Simulation summary

| formula | space group | lab value | functional | remark | heat of formation [eV per atom] |
|---|---|---|---|---|---|
| Ta2NbMo3 | P4/mmm | - | HSE06 | doubtful: it includes the strain energy of another functional's geometry | -0.18 |
| NiSc6Se5 | C2/m | - | r2SCAN | - | -1.62 |
| rock-salt potassium bromide | - | formation enthalpy = -392.17 kJ/mol (298 K) | PBE | - | -1.77 |
| silver hexafluoroantimonate | P42/mcm | - | r2SCAN | - | -2.22 |